According to HSE06, Mn2Rh6B in Fm-3m (remark: other calculations of this phase find no net moment) has a magnetic moment of 9.27 μB/formula unit.
At the mBEEF level, Ca6CoNiMn2O12 in R32 (remark: not the ground state) shows a magnetic moment of 11.0 μB/formula unit.